{"formula": "SrPdCr₂O₈", "sg": "P3̄", "xc": "r²SCAN", "energy separation between the spin-up and spin-down valence band maxima [eV]": 0.62, "E_CBM(opposite spin) − E_CBM [eV]": 0.51}
{"formula": "SrZnGe", "sg": "P6̄m2", "xc": "r²SCAN", "Fermi-level DOS projected onto Sr 4d orbitals (per eV per Sr atom)": 0.48, "Fermi-level DOS projected onto Zn 3d orbitals (per eV per Zn atom)": 0.011, "Fermi-level DOS projected onto Ge 4s orbitals (per eV per Ge atom)": 0.006, "Fermi-level DOS projected onto Ge 4p orbitals (per eV per Ge atom)": 0.28}
{"formula": "BaZn(BO₃)F", "sg": "P6̄", "case": "F 1s XPS peak, reference: LiF, in space group 225", "xc": "r²SCAN", "XPS chemical shift [eV]": 1.14, "initial-state contribution to the core-level shift [eV]": 2.52, "final-state contribution to the core-level shift [eV]": -1.38}
{"formula": "Ca4YO(BO3)3", "sg": "Cm", "case": "at 300 K", "xc": "r²SCAN", "upper cut-off frequency enclosing 50% of the integrated spectral thermal conductivity κ(ω) for 100 nm grains [1/cm]": 104, "upper cut-off frequency enclosing 90% of the integrated spectral thermal conductivity κ(ω) for 100 nm grains [1/cm]": 291}
{"formula": "CaCuO₂", "sg": "C2/m", "xc": "r²SCAN + SOC", "μ_orb of Cu (spins ∥ b) [μB]": 0.024, "Cu orbital moment for magnetization along [0.24 0 1] [μB]": 0.023}
{"formula": "ScIr5Ga4", "sg": "P4/mmm", "xc": "r²SCAN", "bulk modulus B [GPa]": 228}
{"formula": "Y3GaOS", "sg": "P21/m", "xc": "r²SCAN", "average Bader volume of Y [Å³]": 17.6, "average Bader volume of Ga [Å³]": 41.9, "average Bader volume of O [Å³]": 13.7, "average Bader volume of S [Å³]": 29.3}
{"formula": "KZn4P3", "sg": "R-3m", "case": "Li on Zn's site, site 6c at 0 0 0.2", "xc": "HSE", "(-1/0) acceptor level above the valence band [eV]": 0.01, "(-1/0) acceptor level below the conduction band [eV]": 1.19}